Calculated properties

r2SCAN run on HfZrVN₃ [P3m1] (remark: doubtful) finished: unit cell volume = 64.82 Å³, number of formula units Z = 1
PBEsol run on LaCeRu₂Sn₂ [P6̄m2] finished: unit cell volume (12 atoms) = 262.1 Å³
PBE run on MgCd2Zn3O6 [C222] finished: unit cell volume (24 atoms) = 330.2 Å³
SevenNet-l3i5 (machine-learned potential) run on rutile-type palladium(II) fluoride [P4₂/mnm] finished: unit cell volume (Z = 2) = 85.19 Å³, volume per atom = 14.20 Å³